Computed values

I-42d AgGaTe2(110) on F-43m CdSe(110)
functional: hybrid DFT (HSE06)
remark: not checked against measurements
valence band offset (film relative to the substrate): 0.95 eV
conduction band offset (film relative to the substrate): 0.63 eV

Ca2Te3O8 (P-1, #2)
functional: r2SCAN with spin–orbit coupling
SOC-induced valence-band spin splitting: 0.00 meV
valence-band spin-splitting coefficient α: 0.00 eV Å
conduction-band spin splitting: 0.00 meV
CB spin-splitting coefficient α: 0.00 eV Å